Calculated properties

[r²SCAN] CaLa2S4 (space group I-42d): magnetic moment per formula unit = 0.00 μB
[r²SCAN] monoclinic CoCr (space group Cm): net moment per formula unit = 2.39 μB
[GGA-PBEsol] hexagonal Be₄NiZr (space group P6̄m2): magnetic moment = 0.00 μB per formula unit
[r²SCAN] tetragonal MoCa₇O₇ (space group P4/nmm): net magnetic moment = 0.00 μB per formula unit
[r²SCAN] tetragonal Al₂Cu₄MnMg (space group P4/mmm): total spin moment = 3.8 μB/formula unit
[GGA-PBEsol] Ti2Cu3Al (space group Cmmm) (remark: another spin order may be lower): total spin moment = 1.30 μB per formula unit
[vdW-DF3-opt2] hexagonal ZnRhBa₂ (space group P6₃/mmc): magnetic moment = 0.00 μB/formula unit
[r2SCAN+rVV10] orthorhombic Sn₂RbCsI₆ (space group Pmc2₁): magnetic moment = 0.00 μB per formula unit
[GGA-PBEsol] hexagonal PdFe (space group P6₃/mmc) (remark: another spin order may be lower): total magnetic moment = 3.24 μB/formula unit
[r²SCAN] KNa2PO4 (space group P21/c): total magnetic moment = 0.00 μB/formula unit
[PBE+U] orthorhombic Cr₂Mg₃O₇ (space group Cmcm) (remark: another spin order may be lower): magnetic moment = 4.00 μB per formula unit
[r²SCAN] triclinic ZrCuF₆ (space group P1̄): magnetic moment = 0.00 μB/formula unit